Computed values

| Compound | Symmetry | System | Theory | Remark | Result |
|---|---|---|---|---|---|
| hexagonal YGa3 | P63/mmc | - | r2SCAN | - | shear modulus 46 GPa; modulus of elasticity in tension 116 GPa |
| ZrHfC2 | R3m | - | PBEsol0 | - | calculated energy band gap 1.46 eV |
| rhombohedral PtTi3S8 | R-3m | - | r2SCAN+rVV10 | - | cell volume per atom 19.8 Å^3/atom |
| orthorhombic MnZn5 | Cmmm | - | r2SCAN | - | bulk resistivity times mean free path along the axis where the product is largest 19.7 ×10⁻¹⁶ Ω m² |
| LiMoP2O7 | P21 | - | HSE06 | - | ion-clamped dielectric constant 2.77; index of refraction (n) 1.66; birefringence 0.047; below-bandgap Fresnel reflectance 0.062; electronic polarizability 12.3 Å³ per formula unit |
| tetragonal Ba3SiO5 | I4/mcm | arsenic at the silicon position | r2SCAN with HSE06 band edges | further charges may be stable | (-/+) CTL above the VBM 3.02 eV; (-/+) CTL below the CBM 2.00 eV |
| KLaTi2O6 | C2/m | -2% uniaxial strain along [010] | PBEsol | - | frequency of the lowest Γ-point optical mode (negative values denote imaginary frequencies) 46.37 cm⁻¹; mean clamped-ion dielectric constant 3.779; static refractive index n(0) averaged over directions 1.944 |
| KSrVO4 | P212121 | - | r2SCAN | - | d_NN(V–O) 1.70 Å; d_NN(Sr–O) 2.51 Å; d_NN(K–O) 2.59 Å |
| tetragonal NbPd3Zn2 | P4/mmm | - | r2SCAN+D3(BJ) | - | N(E) within ~0.2 eV of E_F 0.369 states/eV per atom |
| monoclinic NaMgScMoO6 | P21 | - | r2SCAN | - | cell volume per atom 10.7 Å^3/atom |
| K3CuO2 | Ibam | - | SevenNet-l3i5 (machine-learned potential) | - | frequency of the lowest Γ-point optical mode (negative values denote imaginary frequencies) -30.87 cm⁻¹ |
| orthorhombic Ir2Si (010) covered by rhombohedral Bi (01-12) | - | - | r2SCAN+rVV10 | - | work of interfacial separation 1.99 J m⁻²; shortest interfacial contact distance 2.71 Å; ΔΦ (film relative to the substrate) -1.44 eV |
| triclinic LiB28N28 | P-1 | - | HSE06 | - | calculated energy band gap 1.27 eV |
| NbSiC2 | P3m1 | - | PBEsol | - | formation energy from the elements 0.04 eV per atom |
| orthorhombic MnInCrO4 | Imma | - | r2SCAN+U shifted to the HSE06 gap | - | RI (long-wavelength limit) 2.03; ion-clamped dielectric constant 4.12; refractive index at a wavelength of 589 nm 2.09; long-wavelength refractive-index anisotropy 0.011; 589 nm birefringence 0.015; Abbe number V_d 25 |
| tetragonal GaTiTaO6 | P42nm | - | r2SCAN | - | formation energy from the elements -2.88 eV per atom |